{"compound": "MoCaSr2O6", "space_group": "P21/c", "system": "excess electron self-trapped as a small polaron", "method": "r²SCAN", "trapping energy [eV]": 0.35, "level below conduction band [eV]": 1.23, "distortion energy [eV]": 0.88, "hopping barrier [eV]": 0.18}